DFT results

HfSe₃ (001) covered by BiOF (001) by r²SCAN+rVV10 with HSE06 band edges -> valence band lineup (BiOF measured from HfSe₃) -1.56 eV
Si (111) covered by Bi₁₂SiO₂₀ (110) by r²SCAN+rVV10 with HSE06 band edges -> valence band lineup (Bi₁₂SiO₂₀ measured from Si) -1.81 eV
F-43m GaSb(110) on I4/mmm Nd2O2Te(103) by r²SCAN+rVV10 with HSE06 band edges (remark: 4f levels left out) -> valence band lineup (GaSb measured from Nd₂O₂Te) 1.19 eV, conduction band lineup (GaSb measured from Nd₂O₂Te) -0.367 eV
GdScO₃ (100) covered by BaSiN₂ (010) by r²SCAN+rVV10 with HSE06 band edges (remark: 4f levels left out) -> valence band lineup (BaSiN₂ measured from GdScO₃) 2.96 eV, conduction band lineup (BaSiN₂ measured from GdScO₃) 0.813 eV
CuGaSe₂ (110) covered by La₂TiO₅ (001) by r²SCAN+rVV10 with HSE06 band edges -> valence band lineup (La₂TiO₅ measured from CuGaSe₂) -2.54 eV, conduction band lineup (La₂TiO₅ measured from CuGaSe₂) 1.19 eV
Cmcm CaPtO3(110) on Pm-3m CsBr(110) by r²SCAN+rVV10 with HSE06 band edges -> valence band lineup (CaPtO₃ measured from CsBr) 0.861 eV, conduction band lineup (CaPtO₃ measured from CsBr) -1.60 eV
Ge₄As₂Te₇ (0001) covered by Cs₂HgO₂ (001) by r²SCAN+rVV10 with HSE06 band edges -> valence band lineup (Cs₂HgO₂ measured from Ge₄As₂Te₇) -0.45 eV, conduction band lineup (Cs₂HgO₂ measured from Ge₄As₂Te₇) 2.79 eV
Si (100) covered by BaAgP (0001), lattice match 3 by r²SCAN+rVV10 with HSE06 band edges -> valence band lineup (BaAgP measured from Si) 0.475 eV, conduction band lineup (BaAgP measured from Si) 0.0942 eV
hexagonal Si₃N₄ (11-20) covered by AlN (10-10) by r²SCAN+rVV10 with HSE06 band edges -> valence band lineup (AlN measured from Si₃N₄) 0.49 eV, conduction band lineup (AlN measured from Si₃N₄) 0.34 eV
ZnPtF₆ (11-20) covered by TiO₂ (100) [P4₂/mnm] by r²SCAN+rVV10 with HSE06 band edges -> valence band lineup (TiO₂ measured from ZnPtF₆) 1.28 eV, conduction band lineup (TiO₂ measured from ZnPtF₆) 0.39 eV
AlAs (100) covered by InGaP₂ (001) [zincblende (100)], lattice match 2 by r²SCAN+rVV10 (remark: not checked against measurements) -> valence band lineup (InGaP₂ measured from AlAs) 0.20 eV, conduction band lineup (InGaP₂ measured from AlAs) -0.09 eV
Na₃OCl (110) covered by Ba₂MgWO₆ (110) by r²SCAN+rVV10 with HSE06 band edges -> valence band lineup (Ba₂MgWO₆ measured from Na₃OCl) -2.45 eV, conduction band lineup (Ba₂MgWO₆ measured from Na₃OCl) -1.82 eV
CuBr (100) covered by orthorhombic perovskite BaTiO₃ (100), lattice match 2 by r²SCAN+rVV10 with HSE06 band edges -> valence band lineup (BaTiO₃ measured from CuBr) -1.88 eV, conduction band lineup (BaTiO₃ measured from CuBr) -0.550 eV
SiS₂ (010) covered by MoSe₂ (0001) by r²SCAN+rVV10 with HSE06 band edges -> valence band lineup (MoSe₂ measured from SiS₂) 1.64 eV, conduction band lineup (MoSe₂ measured from SiS₂) -0.83 eV
monoclinic HfZrO₄ (001) [ferroelectric hafnia (100)] covered by SrSi₆N₈ (010) by r²SCAN+rVV10 with HSE06 band edges -> valence band lineup (SrSi₆N₈ measured from HfZrO₄) 2.52 eV, conduction band lineup (SrSi₆N₈ measured from HfZrO₄) 1.25 eV
Pnma SrHfO3(001) on Fd-3m MgAl2O4(110) by r²SCAN+rVV10 with HSE06 band edges -> valence band lineup (SrHfO₃ measured from MgAl₂O₄) 0.14 eV, conduction band lineup (SrHfO₃ measured from MgAl₂O₄) -1.39 eV
ZrCl₂ (0001) covered by hexagonal BN (0001) by r²SCAN+rVV10 with HSE06 band edges -> valence band lineup (BN measured from ZrCl₂) -2.63 eV, conduction band lineup (BN measured from ZrCl₂) 1.52 eV
GeS (100) covered by La₂Si₂O₇ (001) by r²SCAN+rVV10 with HSE06 band edges -> valence band lineup (La₂Si₂O₇ measured from GeS) -2.49 eV, conduction band lineup (La₂Si₂O₇ measured from GeS) 2.77 eV
Lu₂O₃ (110) covered by LaSF (001) by r²SCAN+rVV10 with HSE06 band edges -> valence band lineup (LaSF measured from Lu₂O₃) 0.99 eV, conduction band lineup (LaSF measured from Lu₂O₃) -2.37 eV
CaMoO₄ (001) covered by Fe₂O₃ (01-12) by r²SCAN+rVV10 with HSE06 band edges -> valence band lineup (Fe₂O₃ measured from CaMoO₄) 1.97 eV, conduction band lineup (Fe₂O₃ measured from CaMoO₄) 0.59 eV
cubic ZnS (100) covered by CaMoO₄ (001) by r²SCAN+rVV10 with HSE06 band edges -> valence band lineup (CaMoO₄ measured from ZnS) -2.83 eV, conduction band lineup (CaMoO₄ measured from ZnS) -1.41 eV
AlInP₂ (100) [zincblende (110)] covered by AlGaAs₂ (100) [zincblende (110)] by r²SCAN+rVV10 with HSE06 band edges -> valence band lineup (AlGaAs₂ measured from AlInP₂) 0.447 eV, conduction band lineup (AlGaAs₂ measured from AlInP₂) 0.0101 eV
CuInSe₂ (110) covered by AgInS₂ (110), lattice match 2 by r²SCAN+rVV10 (remark: not checked against measurements) -> valence band lineup (AgInS₂ measured from CuInSe₂) -0.75 eV, conduction band lineup (AgInS₂ measured from CuInSe₂) 0.03 eV
Fm-3m PbS(100) on Pm-3m BaZrO3(100) by r²SCAN+rVV10 with HSE06 band edges -> valence band lineup (PbS measured from BaZrO₃) 2.34 eV, conduction band lineup (PbS measured from BaZrO₃) -1.90 eV
IrF₃ (10-11) covered by Sr₄As₂O (001) by r²SCAN+rVV10 with HSE06 band edges -> valence band lineup (Sr₄As₂O measured from IrF₃) 1.84 eV, conduction band lineup (Sr₄As₂O measured from IrF₃) 0.36 eV
F-43m ZnTe(110) on F-43m LiZnN(110) by r²SCAN+rVV10 with HSE06 band edges -> valence band lineup (ZnTe measured from LiZnN) 0.70 eV, conduction band lineup (ZnTe measured from LiZnN) 0.84 eV
Ge (100) covered by CuScO₂ (11-22), lattice match 3 by r²SCAN+rVV10 with HSE06 band edges -> valence band lineup (CuScO₂ measured from Ge) -1.67 eV, conduction band lineup (CuScO₂ measured from Ge) 1.31 eV
CaZrO₃ (001) covered by BAs (110) by r²SCAN+rVV10 with HSE06 band edges -> valence band lineup (BAs measured from CaZrO₃) 4.40 eV, conduction band lineup (BAs measured from CaZrO₃) 0.522 eV
Amm2 BaTiO3(100) on F-43m SiC(110) by r²SCAN+rVV10 with HSE06 band edges -> valence band lineup (BaTiO₃ measured from SiC) -2.02 eV, conduction band lineup (BaTiO₃ measured from SiC) -0.732 eV
P4mm BaTiO3(100) on F-43m TbNiSb(100) by r²SCAN+rVV10 with HSE06 band edges (remark: 4f levels left out) -> valence band lineup (BaTiO₃ measured from TbNiSb) -3.31 eV, conduction band lineup (BaTiO₃ measured from TbNiSb) -0.475 eV
Fm-3m PbS(110) on F-43m BN(110) by r²SCAN+rVV10 with HSE06 band edges -> valence band lineup (PbS measured from BN) 3.44 eV, conduction band lineup (PbS measured from BN) -1.91 eV
CaMnO₃ (010) covered by Bi₂GeO₅ (100) by r²SCAN+rVV10 with HSE06 band edges -> valence band lineup (Bi₂GeO₅ measured from CaMnO₃) 0.38 eV